{"compound": "sodium iridium selenide (NaIrSe2)", "space_group": "P-3m1", "method": "DFT (PBEsol)", "Debye temperature from elastic constants [K]": 254.6}
{"compound": "SrNiSi2", "space_group": "R-3m", "method": "hybrid DFT (HSE06)", "Debye temperature from elastic constants [K]": 418.1}
{"compound": "ordered Ga0.5Al0.5BAs2", "space_group": "Amm2", "method": "MACE-MPA-0+D3(BJ) (machine-learned potential)", "Debye temperature from elastic constants [K]": 351.8}
{"compound": "HfAc2N2O2", "space_group": "I4/mmm", "method": "DFT (PBEsol)", "Debye temperature from elastic constants [K]": 373.3}
{"compound": "Cs2KLa3Se6", "space_group": "C2/m", "method": "PET-MAD-S 1.6 (machine-learned potential)", "Debye temperature from elastic constants [K]": 225.8}
{"compound": "actinium thallium selenide (AcTlSe2)", "space_group": "R-3m", "method": "DFT (PBEsol)", "Debye temperature from elastic constants [K]": 165.3}
{"compound": "lithium zinc aluminum selenide (LiZn2AlSe4)", "space_group": "I-4", "method": "DFT (r2SCAN)", "Debye temperature from elastic constants [K]": 281.7}
{"compound": "YCuAlGa intermetallic", "space_group": "Cmc21", "method": "DFT (r2SCAN)", "Debye temperature from elastic constants [K]": 390.6}
{"compound": "CaPtInSn intermetallic", "space_group": "Cmc21", "system": "at 2 GPa", "method": "DFT (r2SCAN)", "Debye temperature from elastic constants [K]": 255.4}
{"compound": "ordered Cs0.5Rb0.5Mg0.5Cd0.5Sb", "space_group": "Pmm2", "system": "1 + 1 superlattice", "method": "PET-OMAD-S (machine-learned potential)", "Debye temperature from elastic constants [K]": 153.9}
{"compound": "cesium calcium magnesium antimonide (Cs2CaMgSb2)", "space_group": "P-4m2", "method": "DFT (PBEsol)", "Debye temperature from elastic constants [K]": 158.0}
{"compound": "ScPt2Zn intermetallic", "space_group": "I4/mmm", "method": "hybrid DFT (HSE06)", "Debye temperature from elastic constants [K]": 312.8}
{"compound": "Hf2SeS", "space_group": "Imma", "method": "DFT (r2SCAN)", "Debye temperature from elastic constants [K]": 280.6}
{"compound": "W2SiP", "space_group": "P4mm", "method": "DFT (PBEsol)", "Debye temperature from elastic constants [K]": 505.5}
{"compound": "IrAl7", "space_group": "Pmmm", "method": "DFT (PBEsol)", "Debye temperature from elastic constants [K]": 465.9}
{"compound": "Na2H2Te", "space_group": "C2/c", "method": "DFT (PBEsol)", "Debye temperature from elastic constants [K]": 215.8}
{"compound": "Sb3AlP3As", "space_group": "Amm2", "method": "PET-MAD-S 1.6 (machine-learned potential)", "remark": "doubtful: it relaxed to a cell whose proportions differ from the given one's by over 8%", "Debye temperature from elastic constants [K]": 201.8}
{"compound": "Ba5Se4Te", "space_group": "I4/m", "method": "DFT (PBEsol)", "Debye temperature from elastic constants [K]": 204.1}
{"compound": "ordered Sc0.5In0.25Al0.25N", "space_group": "P2/m", "method": "DFT (PBEsol)", "Debye temperature from elastic constants [K]": 724.7}
{"compound": "Hf2NbAlC4", "space_group": "Pmmm", "method": "DFT (PBEsol)", "Debye temperature from elastic constants [K]": 619.6}
{"compound": "silver thallium telluride (AgTlTe)", "space_group": "Pnma", "method": "DFT (PBEsol)", "Debye temperature from elastic constants [K]": 128.6}
{"compound": "ScInN2", "space_group": "Pmm2", "system": "3 + 3 superlattice", "method": "DFT (PBEsol)", "Debye temperature from elastic constants [K]": 407.5}
{"compound": "barium gallium niobium oxide (Ba2GaNbO6)", "space_group": "Fm-3m", "method": "DFT (PBEsol)", "Debye temperature from elastic constants [K]": 512.8}
{"compound": "copper cadmium aluminum sulfide (CuCdAlS3)", "space_group": "Cm", "method": "DFT (PBEsol)", "Debye temperature from elastic constants [K]": 314.1}